Computed values

At the PET-OMAD-S (machine-learned potential) level, RbBaP (F-43m) shows a unit cell volume of 457.3 Å³ and a number of formula units Z of 4.

At the DFT-PBEsol level, CoRu3 (Imm2) shows a unit cell volume of 100.6 Å³, a number of atoms in the cell of 8 and a volume per atom of 12.58 Å³.

At the DFT (LDA) level, GeS (Cmcm) shows a cell volume of 148.3 Å³, a number of formula units Z of 4 and a volume per atom of 18.54 Å³.

At the DFT-r2SCAN level, MnCeSi (P4/nmm) shows a unit cell volume (6 atoms) of 125.9 Å³.

According to DFT-r2SCAN, Zn7Mg24PbO32 (Pm-3m) has a cell volume V (Z = 1) of 624.0 Å³.

At the PBE0 level, Ra6YAcB6O18 (R-3) shows a volume of the conventional unit cell (hexagonal axes) of 1519 Å³ and a number of formula units Z of 3.

According to r2SCAN+rVV10, Ti3PbO7 (P21/m) has a unit-cell volume (Z = 2) of 265.1 Å³ and a volume per atom of 12.05 Å³.

According to DFT-r2SCAN, Cs2PbCdF6 (Fm-3m) has a unit cell volume (40 atoms) of 804.0 Å³.

At the DFT-r2SCAN level, β-Pd3Mg shows a unit cell volume of 60.76 Å³ and a number of formula units Z of 1.

At the r2SCAN+D3(BJ) level, Ta6TeS3 (Amm2) shows a unit cell volume of 377.4 Å³ and a number of formula units Z of 2.

At the DFT-r2SCAN level, Sn4S3Se (P4/mmm) shows a unit-cell volume of 201.0 Å³, a number of formula units Z of 1 and a volume per atom of 25.12 Å³.

According to r2SCAN+rVV10, SnS2 (R-3m) has a unit cell volume (hexagonal axes, 27 atoms) of 623.4 Å³.

According to r2SCAN+rVV10, TaIrKO6 (Imm2) has a volume of the conventional unit cell of 540.7 Å³, a number of atoms in the cell of 36 and a volume per atom of 15.02 Å³.

At the PET-MAD-S 1.6 (machine-learned potential) level, ScBi2Ag3Se6 (P-3m1) shows a cell volume V (Z = 1) of 286.7 Å³.

According to DFT-r2SCAN, Na2C2O4 (Fddd) has a volume of the unit cell of 788.5 Å³, a number of atoms in the cell of 64 and a volume per atom of 12.32 Å³.

At the SevenNet-0 (machine-learned potential) level, AuAgPd2 (P2/m) shows a unit-cell volume of 66.79 Å³ and a number of formula units Z of 1.

According to DFT-PBEsol, GaTi2N MAX phase has a volume of the unit cell of 101.3 Å³ and a number of formula units Z of 2.

At the DFT-r2SCAN level, Cd3Se2Te (P3m1) shows a conventional cell volume of 185.4 Å³ and a number of atoms in the cell of 6.

At the DFT-r2SCAN level, PtIr2Co3Ti2 (C2/m) shows a conventional cell volume (16 atoms) of 208.3 Å³.

At the DFT-r2SCAN level, Sr2MgAlN3 (P21/c) shows a unit-cell volume (Z = 4) of 447.2 Å³ and a volume per atom of 15.97 Å³.

According to DFT-r2SCAN, SnCu3 (P63/mmc) has a cell volume V of 112.4 Å³ and a number of atoms in the cell of 8.

According to DFT-r2SCAN, Pt3NaO6 (Cmmm) has a volume of the unit cell of 231.2 Å³, a number of formula units Z of 2 and a volume per atom of 11.56 Å³.

According to DFT-r2SCAN, CoLuLa2O6 (P21/c) has a unit cell volume of 253.6 Å³ and a number of formula units Z of 2.

At the DFT-r2SCAN level, PaBaOF5 (C2) shows a cell volume of 731.5 Å³, a number of atoms in the cell of 48 and a volume per atom of 15.24 Å³.